Computed values

Ag2ZnSiSSe3 [Cm, #8], biaxially strained by +1.2% in the (001) plane | DFT-r2SCAN (remark: doubtful) | direction-averaged hole mass m_h (harmonic mean) 0.546 m_e
As2Se2S [C2/m, #12], p-type conduction | r2SCAN+SOC (remark: The undoped crystal's own electrons and holes change the coefficient by 10 μV/K or more up to 10¹⁸ per cm³ at 600 K and up to 10¹⁹ at 900 K, and the second set's often at heavier doping and lower temperature too. Those values, of which some even have their sign reversed, hang on the gap, and on giving electrons and holes the same relaxation time. r2SCAN usually makes a gap too narrow. HSE06 gives these bands a gap of 1.08 eV) | maximum S²σ/τ at room temperature 15 ×10¹⁰ W/(m K² s) | maximum S²σ/τ at 600 K 31 ×10¹⁰ W/(m K² s) | maximum S²σ/τ at 900 K 38 ×10¹⁰ W/(m K² s)